DFT results

Formula & Space group & System & Method & Remark & Result \\
\hline
tetragonal Pb$_{3}$SnSe$_{4}$ & I4/mmm & - & r2SCAN+rVV10 & - & energy of formation -0.61 eV per atom \\
Mg2Fe3Sb & R-3m & - & r2SCAN meta-GGA & - & states at the Fermi level per eV per atom of its element (Fe 3d) 0.91; states at the Fermi level per eV per atom of its element (Sb 5s) 0.045; states at the Fermi level per eV per atom of its element (Sb 5p) 0.16 \\
triclinic MgSc$_{2}$WTe$_{6}$ & P1 & - & r2SCAN+rVV10 & - & energy of formation -0.91 eV per atom \\
PdSO4 & Cc & - & HSE06 hybrid DFT & - & calculated band gap 3.04 eV \\
hexagonal HfNbCAs & P$\bar{6}$m2 & - & r2SCAN meta-GGA & - & states at the Fermi level per eV per atom of its element (Hf 5d) 0.19; states at the Fermi level per eV per atom of its element (Nb 4d) 0.50; states at the Fermi level per eV per atom of its element (C 2p) 0.034; states at the Fermi level per eV per atom of its element (As 4s) 0.009; states at the Fermi level per eV per atom of its element (As 4p) 0.046 \\
orthorhombic NaTlInNbTe$_{4}$ & I222 & - & PET-OMat-S (machine-learned potential) & - & lowest optical phonon at the zone centre (negative if imaginary) 24.17 cm⁻¹ \\
trigonal BiInRuO$_{6}$ & P$\bar{3}$1c & - & r2SCAN meta-GGA & - & quadrupole coupling size (In) 109 MHz; highest NQR line (In) 18.1 MHz; field gradient Vzz (Ru) 0.41 ×10²¹ V/m²; field gradient's asymmetry (Ru) 0.00; quadrupole coupling size (Ru) 4.53 MHz; highest NQR line (Ru) 1.36 MHz \\
orthorhombic V$_{3}$Mn$_{4}$Ga & Pmmm & - & MACE-MPA-0 (machine-learned potential) & without LO-TO splitting & top optical phonon 295 cm⁻¹ \\
CuSbS3 & R-3 & interstitial Sb & r2SCAN+rVV10 with HSE06 band edges & further charges may be stable & transition level above valence band (+3/+2) 0.44 eV; transition level below conduction band (+3/+2) 0.43 eV; transition level above valence band (+2/+1) 0.59 eV; transition level below conduction band (+2/+1) 0.28 eV; transition level above valence band (+1/0) 0.86 eV; transition level below conduction band (+1/0) 0.01 eV \\
orthorhombic Ga$_{3}$AlNAs$_{3}$ & Pmm2 & - & HSE06 hybrid DFT & - & calculated widest gap near the Fermi level 0.603 eV; calculated gap between filled and empty levels 0.603 eV \\
rhombohedral Sr$_{3}$BiO$_{6}$ & R$\bar{3}$ & - & r2SCAN meta-GGA & - & density 5.40 g/cm³; energy above competing phases 91 meV/atom; cohesive energy 4.65 eV/atom; states at Fermi level 0.70 per eV per atom \\
cubic FeRhCoSi & F$\bar{4}$3m & -2% uniaxial strain along [001] & r2SCAN+rVV10 & - & calculated band gap 0.00 eV \\